[r2SCAN+rVV10] BiAs2S4 in P1: mean force-constant self-term for Bi = 99 N/m, mean force-constant self-term for As = 156 N/m, mean force-constant self-term for S = 107 N/m